Simulation summary

KI(100)/Sr₄P₂O(001), fit 2 by r²SCAN+rVV10 with HSE06 band edges => valence offset (film less substrate) -2.37 eV, conduction offset (film less substrate) 0.434 eV
Sr₂Ge(001)/Ba₂NF(101̄4) by r²SCAN+rVV10 with HSE06 band edges => valence offset (film less substrate) 1.44 eV, conduction offset (film less substrate) 0.39 eV
ZnGa₂O₄(100)/Si(100) by r²SCAN+rVV10 with HSE06 band edges => valence offset (film less substrate) -3.35 eV, conduction offset (film less substrate) -0.0455 eV
WO₃(001)/HfS₃(001) by r²SCAN+rVV10 with HSE06 band edges => valence offset (film less substrate) -1.91 eV, conduction offset (film less substrate) -2.18 eV
Mg₂Si(110)/GaSb(110) by r²SCAN+rVV10 with HSE06 band edges => valence offset (film less substrate) -0.142 eV, conduction offset (film less substrate) -0.218 eV
CaTe(100)/SiO₂(110) [I4̄2d] by r²SCAN+rVV10 with HSE06 band edges => valence offset (film less substrate) 4.66 eV, conduction offset (film less substrate) -1.14 eV
AgYTe₂(001)/Ho₂O₃(100) by r²SCAN+rVV10 with HSE06 band edges (remark: 4f levels left out) => valence offset (film less substrate) 3.80 eV, conduction offset (film less substrate) -0.299 eV
TiO₂(100) [P4₂/mnm]/SrSi₆N₈(100) by r²SCAN+rVV10 with HSE06 band edges => valence offset (film less substrate) -1.67 eV, conduction offset (film less substrate) -2.74 eV
SrS(100)/ferroelectric orthorhombic ZrO₂(110) by r²SCAN+rVV10 with HSE06 band edges => valence offset (film less substrate) 1.39 eV, conduction offset (film less substrate) -0.70 eV
GeS(001)/TlCl(100) by r²SCAN+rVV10 with HSE06 band edges => valence offset (film less substrate) 0.44 eV
P63/mmc MoSe2(0001) on R-3m SmSI(0001) by r²SCAN+rVV10 with HSE06 band edges (remark: 4f levels left out) => valence offset (film less substrate) 1.13 eV, conduction offset (film less substrate) -0.65 eV
cubic GaN(110)/SiC(110) [F4̄3m] by r²SCAN+rVV10 => valence offset (film less substrate) -0.79 eV [measured: the interface of GaN with SiC: valence band offset 0.48 eV (in size, (0001) face, type II, capacitance-voltage)]
Mg₃NF₃(100)/Ge(110), fit 2 by r²SCAN+rVV10 with HSE06 band edges => valence offset (film less substrate) -3.06 eV, conduction offset (film less substrate) 1.75 eV
MgO(100)/LiNbO₂(0001) by r²SCAN+rVV10 with HSE06 band edges => valence offset (film less substrate) -3.92 eV, conduction offset (film less substrate) 0.410 eV
ZnSnP₂(110)/AlGaAs₂(100) [zincblende (110)] by r²SCAN+rVV10 with HSE06 band edges (remark: not checked against measurements) => valence offset (film less substrate) -0.10 eV, conduction offset (film less substrate) -0.13 eV
Te(101̄0)/AcOBr(001) by r²SCAN+rVV10 with HSE06 band edges => valence offset (film less substrate) 2.77 eV, conduction offset (film less substrate) -2.01 eV
ZnGeO₃(0001)/c-BN(111)B by r²SCAN+rVV10 with HSE06 band edges => valence offset (film less substrate) -2.90 eV, conduction offset (film less substrate) -4.23 eV
LaTaO₄(001)/MnS(100) by r²SCAN+rVV10 with HSE06 band edges => valence offset (film less substrate) -2.74 eV, conduction offset (film less substrate) -0.57 eV
P-4m2 AlInAs2(112) [zincblende (110)] on P-4m2 InGaP2(100) [zincblende (110)], fit 3 by r²SCAN+rVV10 with dielectric-dependent hybrid r²SCAN band edges (remark: not checked against measurements) => valence offset (film less substrate) 0.23 eV, conduction offset (film less substrate) -0.08 eV
MgMoN₂(101̄0)/CuGaSe₂(103), fit 2 by r²SCAN+rVV10 with HSE06 band edges => valence offset (film less substrate) 0.704 eV, conduction offset (film less substrate) 0.619 eV
SrO(100)/Bi₂SiO₅(110) by r²SCAN+rVV10 with HSE06 band edges => valence offset (film less substrate) 0.33 eV
PbS(110)/La₂Hf₂O₇(110) by r²SCAN+rVV10 with HSE06 band edges => valence offset (film less substrate) 2.35 eV, conduction offset (film less substrate) -3.11 eV
MgSc₂S₄(100)/MgS(100), fit 2 by r²SCAN+rVV10 with HSE06 band edges => valence offset (film less substrate) -0.602 eV, conduction offset (film less substrate) -1.83 eV
Ga₂AsP(001) [zincblende (100)]/CuCl(100), fit 2 by r²SCAN+rVV10 with dielectric-dependent hybrid r²SCAN band edges (remark: not checked against measurements) => valence offset (film less substrate) 0.47 eV, conduction offset (film less substrate) -0.73 eV
SrN₆(001)/Zn₂SnO₄(001) [spinel (100)] by r²SCAN+rVV10 with HSE06 band edges => valence offset (film less substrate) 0.374 eV, conduction offset (film less substrate) 2.47 eV
ZnTe(110)/AlInAs₂(100) [zincblende (110)], fit 3 by HSE06 (remark: this method missed its lab check) => valence offset (film less substrate) -0.06 eV, conduction offset (film less substrate) 0.57 eV
F-43m GaN(110) on F-43m AlP(110) by r²SCAN+rVV10 with HSE06 band edges => valence offset (film less substrate) -0.69 eV, conduction offset (film less substrate) 0.05 eV
NdSF(001)/Si(100), fit 2 by r²SCAN+rVV10 with HSE06 band edges (remark: 4f levels left out) => valence offset (film less substrate) -1.71 eV, conduction offset (film less substrate) -0.775 eV
R-3 Y6WO12(11-20) on R-3 In6WO12(11-20) by r²SCAN+rVV10 with HSE06 band edges => valence offset (film less substrate) 0.521 eV, conduction offset (film less substrate) 1.22 eV
Fm-3m RbH(110) on I-42d CuInS2(101) by r²SCAN+rVV10 with HSE06 band edges => valence offset (film less substrate) -1.03 eV, conduction offset (film less substrate) 1.68 eV
TiS₂(0001)/Ba₂ZrS₄(001) by r²SCAN+rVV10 with HSE06 band edges => valence offset (film less substrate) 0.10 eV, conduction offset (film less substrate) -0.64 eV
Mg₂Si(110)/RbNdO₂(101̄4) by r²SCAN+rVV10 with HSE06 band edges (remark: 4f levels left out) => valence offset (film less substrate) 3.23 eV, conduction offset (film less substrate) -1.02 eV